With r2SCAN+rVV10 with HSE06 band edges, we obtain for rhombohedral SrCN2(01-12) on top of tetragonal CuInS2(110) a VBM of SrCN2 relative to CuInS2 of -1.63 eV and a CBM of SrCN2 relative to CuInS2 of 1.59 eV.
Calculations on the (10-10) facet of C14 Laves phase Cu3Mg2Si (Mg2Cu-terminated, with 2 Cu beneath) with r2SCAN yield an outward relaxation of surface Mg atoms relative to the slab center of 0.02 angstrom and an outward relaxation of surface Cu atoms relative to the slab center of -0.06 angstrom.
With r2SCAN, we obtain for orthorhombic PtRu6Nb5 (Immm, no. 71) a stiffness coefficient c11 of 355 GPa, a stiffness coefficient c12 of 222 GPa, a stiffness coefficient c13 of 188 GPa, a stiffness coefficient c22 of 344 GPa, a stiffness coefficient c23 of 205 GPa and a stiffness coefficient c33 of 366 GPa.
With HSE06, we obtain for orthorhombic CrGd2BaO5 (Immm, no. 71) a calculated bandgap energy of 0.00 eV.
With r2SCAN, we obtain for half-Heusler NiErSb (F-43m, no. 216) (300 K) a cubic anharmonic force as a percentage of the harmonic force at classical thermal displacements of 14, a percentage contribution of four-phonon processes to the scattering of heat-carrying phonons of 7 and an off-diagonal contribution to lattice thermal conductivity in percent of 1.
Calculations on the 119Sn Mössbauer spectrum of orthorhombic SnRhNb14 (Cmmm, no. 65) with r2SCAN yield a δ(Sn) relative to CaSnO3 or SnO2 of 1.54 mm/s, a tin quadrupole splitting Δ of 0.35 mm/s, an electric field gradient V_zz at Sn of -3.82 ×10²¹ V/m² and a quadrupole asymmetry parameter for tin of 0.81.
With r2SCAN, we obtain for orthorhombic Y2OSe2 (Ibam, no. 72) an electric field gradient V_zz at Y of 7.98 ×10²¹ V/m², a quadrupole asymmetry parameter for yttrium of 0.99, an electric field gradient V_zz at O of -0.68 ×10²¹ V/m², a quadrupole asymmetry parameter for oxygen of 0.04, an abs(C_Q) for O of 0.419 MHz and a frequency of the uppermost O NQR line of 0.126 MHz.
Calculations on tetragonal In5RhPr (P4/mmm, no. 123) with r2SCAN yield a CIE 1976 lightness of 82, a colour parameter a* of -3, a CIE 1976 b* coordinate of 2 and a CIELAB chroma C* of 4.
Calculations on the (1 1 4) facet of tetragonal Co4Mn3Ge (I4/mmm, no. 139) (Co4Mn3Ge-terminated, with Co4Mn3Ge beneath) with r2SCAN yield a directionally averaged tensile surface stress of -0.7 N/m.
With r2SCAN+rVV10, we obtain for In2S3 (R3m) (no spin) a density of 4.52 g/cm^3 and a crystal binding energy relative to isolated atoms of 3.65 eV/atom. As measured, In2S3 (I41/amd) has a cohesive energy of 3.45 eV per atom (heats of formation). As measured, In2S3 (β, I41/amd) has a density of 4.613 g/cm³ (single crystal).
Calculations on the (1 0 0) facet of tetragonal PtCo (P4/nmm, no. 129) (10.7 Å thick film) with HSE06 (remark: doubtful: the cells may be in different spin or electronic states, so their differences needn't come from the stated change) yield a near-Fermi-level density of states (DOS, window half-width ≈ 0.2 eV) of 0.390 states/eV per atom, a spin polarisation near the Fermi level of -27.09 % and a max. atomic spin moment m_s of 2.337 μB.
Calculations on cubic Zn2RuH6 (Fm-3m, no. 225) with r2SCAN yield a density of 5.87 g/cm^3 and a crystal binding energy relative to isolated atoms of 2.54 eV/atom.